## YCoIn4 (Cmcm)
DFT-r2SCAN results
In 5p PDOS per atom integrated over occupied states: 2.1
barycentre of the filled part of the In 5p band referenced to the Fermi energy: -3.34 eV

## ZnNi3Fe (C2/m)
DFT-r2SCAN results
Fe 3d PDOS per atom integrated over occupied states: 6.6
barycentre of the filled part of the Fe 3d band referenced to the Fermi energy: -3.40 eV
Ni 3d PDOS per atom integrated over occupied states: 8.9
barycentre of the filled part of the Ni 3d band referenced to the Fermi energy: -2.17 eV
Zn 3d PDOS per atom integrated over occupied states: 10
barycentre of the filled part of the Zn 3d band referenced to the Fermi energy: -7.59 eV

## Al2Ag4La (I4/mmm)
DFT-r2SCAN results
Al 3p PDOS per atom integrated over occupied states: 2.6
barycentre of the filled part of the Al 3p band referenced to the Fermi energy: -3.26 eV

## GaLu2SbO7 (Imma)
DFT-r2SCAN results
O 2p PDOS per atom integrated over occupied states: 5.0
DOS-weighted average of E − E_VBM over occupied O 2p states: -2.80 eV

## Al2GaAg (P4/mmm)
DFT-r2SCAN results
Ag 4d PDOS per atom integrated over occupied states: 9.7
barycentre of the filled part of the Ag 4d band referenced to the Fermi energy: -5.91 eV
Ga 4s PDOS per atom integrated over occupied states: 1.2
barycentre of the filled part of the Ga 4s band referenced to the Fermi energy: -5.37 eV
Ga 4p PDOS per atom integrated over occupied states: 1.9
barycentre of the filled part of the Ga 4p band referenced to the Fermi energy: -4.61 eV

## Sn2Zr8Sb (C2/m)
DFT-r2SCAN results
Sb 5s PDOS per atom integrated over occupied states: 1.5
barycentre of the filled part of the Sb 5s band referenced to the Fermi energy: -10.45 eV
Sb 5p PDOS per atom integrated over occupied states: 3.6
barycentre of the filled part of the Sb 5p band referenced to the Fermi energy: -3.96 eV

## Ba3ZrIr2O9 (P63/mmc)
DFT-r2SCAN results
Ba 5p PDOS per atom integrated over occupied states: 5.9
barycentre of the filled part of the Ba 5p band referenced to the Fermi energy: -12.20 eV
Zr 4d PDOS per atom integrated over occupied states: 1.9
barycentre of the filled part of the Zr 4d band referenced to the Fermi energy: -4.58 eV
Ir 5d PDOS per atom integrated over occupied states: 6.6
barycentre of the filled part of the Ir 5d band referenced to the Fermi energy: -4.09 eV

## MgBi4Te7 (P-3m1)
r2SCAN+rVV10 results
Bi 6s PDOS per atom integrated over occupied states: 2.0
DOS-weighted average of E − E_VBM over occupied Bi 6s states: -10.90 eV
Bi 6p PDOS per atom integrated over occupied states: 2.6
Te 5s PDOS per atom integrated over occupied states: 1.9
DOS-weighted average of E − E_VBM over occupied Te 5s states: -10.80 eV
Te 5p PDOS per atom integrated over occupied states: 4.5